Calculated properties

compound; symmetry; system; observed; method; remark; result
NbMoN2; P3m1, trigonal; -; -; AM05; doubtful: it includes the strain energy of another functional's geometry; formation energy from the elements -1.04 eV per atom
yttrium nickel borocarbide; I4/mmm, tetragonal; -3% biaxial strain in the (001) plane; -; LDA; -; volume 9.9 Å³ per atom
spinel zinc aluminum selenide; -; -; -; r2SCAN+rVV10; -; magnetic moment 0.00 μ_B/atom
ordered K0.5Na1.5ThP2; P-3m1, trigonal; -; -; r2SCAN; -; "calculated density 4.33 g cm⁻³; energy relative to competing phases 30 meV per atom; cohesive energy (E_coh) 3.95 eV per atom"
Ga2Al2Sb3As; R3m; -; -; PBE; -; lowest zone-center optical phonon frequency (negative if imaginary) 38.94 cm⁻¹
HfSSe; P-3m1, trigonal; two-dimensional crystal, 3 layers; -; PBE+D3(BJ); -; cleavage energy 0.45 J/m^2
HfVB2; P4/mmm, tetragonal; -; -; r2SCAN; -; "C13 67.54 GPa; C33 450.5 GPa; C44 89.88 GPa; ν (Hill average) 0.243; polycrystalline longitudinal sound velocity 6.329 km/s; transverse wave speed cT in a polycrystalline solid 3.686 km/s"
(2/3 CN + 1/3 Sb)/3C-SiC(111) (C face, ε = −1%); -; -; -; PBEsol; -; E_graft 0.475 eV per site
Rb2W3O9(TeO3); P31c, trigonal; -; -; r2SCAN; -; "calculated density 6.11 g cm⁻³; energy relative to competing phases -12 meV per atom; cohesive energy (E_coh) 5.60 eV per atom"
Ti4InC3; R-3m, rhombohedral; -; -; PBEsol; -; square-wire resistivity ρ (w = 8 nm, T = 300 K) 30.4 uOhm cm
CsLa2Te3; R3m, rhombohedral; -; -; r2SCAN; -; "calculated density 5.44 g cm⁻³; cohesive energy (E_coh) 4.33 eV per atom; N(EF) 0.363 per eV per atom"
MgAgAs-type LuAuSn; -; -; a = 6.565 Å (MgAgAs type); PBEsol; -; "calculated density 11.56 g cm⁻³; mean distance to the closest neighbouring atom 2.840 Å; unit-cell parameter a 6.558 Å; average nearest-neighbor distance at the 4-coordinate Lu site 2.840 Å"
Tl2CuCoCl6; I4/m, tetragonal; -; -; r2SCAN+U; -; calculated smallest direct band-gap energy Eg,dir 1.03 eV
Sr2PI; R-3m, rhombohedral; -; -; HSE06; -; calculated electronic band gap 2.26 eV
10^19.63 cm⁻³ Ga-doped germanium grown at a temperature of 900 °C; -; -; -; HSE (25% exact exchange in Si, 33% in Ge) defect energies with mass action; in holes, at the solubility limit; log₁₀(doping limit/cm⁻³) 20.72
CaBeVN3; P21/c; -; -; r2SCAN; -; "calculated density 3.51 g cm⁻³; energy relative to competing phases 16 meV per atom; cohesive energy (E_coh) 5.41 eV per atom"